DFT results

With MACE-MPA-0 (machine-learned potential), we obtain for In$_{5}$AlN$_{3}$Sb$_{3}$ (space group Amm2, no. 38) a unit-cell volume of 523.2 Å³ and a number of formula units Z of 2.
Calculations on BaHfIrAl intermetallic (space group F$\bar{4}$3m, no. 216) with DFT-HSE06 yield a volume of the conventional unit cell of 322.7 Å³ and a number of atoms in the cell of 16.
Calculations on aluminum boride (AlB$_{2}$) (space group P6/mmm, no. 191) with r²SCAN+D3(BJ) yield a volume of the unit cell (Z = 1) of 24.93 Å³.
With DFT-r2SCAN, we obtain for Hf6CrSn2 (space group P-62m) a cell volume V of 190.6 Å³ and a number of formula units Z of 1.
Calculations on Sc2CuSiN4 (space group P-6m2) with DFT-PBE yield a unit-cell volume of 94.49 Å³, a number of atoms in the cell of 8 and a volume per atom of 11.81 Å³.
Calculations on NaHgSbTe$_{4}$ (space group I$\bar{4}$, no. 82) with DFT (LDA) yield a unit cell volume of 476.9 Å³, a number of atoms in the cell of 14 and a volume per atom of 34.06 Å³.
Calculations on defect chalcopyrite CdGa2Se4 (space group I-4) with DFT-PBEsol yield a unit cell volume (14 atoms) of 353.8 Å³.
Calculations on Zn$_{4}$S$_{3}$Se (space group P3m1, no. 156) with SevenNet-l3i5 (machine-learned potential) yield a cell volume V of 169.0 Å³, a number of formula units Z of 1 and a volume per atom of 21.12 Å³.
Calculations on rubidium gadolinium cadmium selenide (RbGdCdSe$_{3}$) (space group Cmcm, no. 63) with r²SCAN+rVV10 yield a unit-cell volume of 717.8 Å³ and a number of atoms in the cell of 24.
Calculations on gallium selenide (Ga$_{2}$Se) (space group P$\bar{1}$, no. 2) with r²SCAN+rVV10 yield a volume of the unit cell (72 atoms) of 1634 Å³.
With PET-OMat-S (machine-learned potential), we obtain for Y2C (space group P-3m1) a unit cell volume of 69.66 Å³ and a number of atoms in the cell of 3.
Calculations on LaSnSbO6 (space group P312) with DFT-r2SCAN yield a unit cell volume (Z = 1) of 128.8 Å³.
With MACE-MPA-0 (machine-learned potential), we obtain for TaMo intermetallic (space group Cmmm, no. 65) a volume of the unit cell (4 atoms) of 67.23 Å³ and a volume per atom of 16.81 Å³.
With PET-OMat-S (machine-learned potential), we obtain for Au3Sn2 (space group Fdd2) a unit cell volume of 869.1 Å³ and a number of formula units Z of 8.
With DFT-r2SCAN, we obtain for gold indium antimonide (Au$_{2}$InSb) (space group P$\bar{6}$m2, no. 187) a volume of the unit cell of 91.64 Å³ and a number of atoms in the cell of 4.
Calculations on copper tantalum oxide (CuTa$_{2}$O$_{6}$) (space group P2$_{1}$/c, no. 14) with DFT-r2SCAN yield a cell volume V (Z = 2) of 205.6 Å³.